hybrid DFT (HSE06) run on Ga2FeTe4 [P-42m], -2.4% uniaxial strain along [001] (remark: not the ground state) finished: maximum atom-resolved spin moment = 3.604 μ_B, strain energy = 2.086 meV atom⁻¹, σ (uniaxial, tension positive) = -0.869 GPa
HSE06+D3(BJ) run on NbTiVS6 [Cm], -0.75% uniaxial strain along [010] finished: maximum atom-resolved spin moment = 1.406 μ_B